Simulation summary

Q: What does r2SCAN, for the best-conducting or the mean polarisation give for Ni5Fe7 (P4/mmm) (remark: above a zero of ε1 at 1.29 eV that is too damped to count)?
A: The energy of the lowest plasmon for the best-conducting or the mean polarisation is 12.02 eV.

Task: estimate the r2SCAN, for the best-conducting or the mean polarisation result for Nd5Se7 (C2/m).
Answer: energy of the lowest plasmon for the best-conducting or the mean polarisation 1.07 eV

Task: estimate the r2SCAN, for the best-conducting or the mean polarisation result for Cs7B12H12 (Pm-3) (wavelength: 555, thickness: 200).
Answer: energy of the lowest plasmon for the best-conducting or the mean polarisation 1.74 eV

Task: estimate the r2SCAN, for the best-conducting or the mean polarisation result for SnCuDy (P63mc) (wavelength: 231, thickness: 10) (remark: above a zero of ε1 at 0.45 eV that is too damped to count).
Answer: energy of the lowest plasmon for the best-conducting or the mean polarisation 13.99 eV